First-principles data

* Zn3CoTi4 in No. 123: DFT (r2SCAN) total magnetic moment 0.00 μB per formula unit
* BaLa2ZnSe5 in Pnma: r2SCAN+rVV10 net moment per formula unit 0.00 μB
* CrRhSn2 in R-3m: DFT (r2SCAN) magnetic moment per formula unit 0.00 μB
* L11 NiCu in No. 166: DFT (r2SCAN) (remark: doubtful) total magnetic moment 0.41 μB/formula unit
* CuAg2Co5 in No. 156: DFT (PBEsol) (remark: another spin order may be lower) magnetic moment per formula unit 7.99 μB
* VNbTa2S8 in No. 25: rVV10 (remark: doubtful; another spin order may be lower) magnetic moment per formula unit 1.82 μB
* cobalt aluminate spinel: r2SCAN+U magnetic moment 0.00 μB/formula unit
* Lu2OF4 in Pmc21: DFT (r2SCAN) magnetic moment 0.00 μB per formula unit
* Zn2CdTe3 in No. 44: r2SCAN+rVV10 total spin moment per formula unit 0.00 μB
* CuBaNa2F8 in No. 2: DFT (r2SCAN) magnetic moment 0.00 μB per formula unit
* MgFe2O4 (magnesium ferrite) in No. 227: r2SCAN+U net magnetic moment 0.00 μB per formula unit
* RhSrO3 in No. 63: DFT (r2SCAN) total magnetization 1.0 μB per formula unit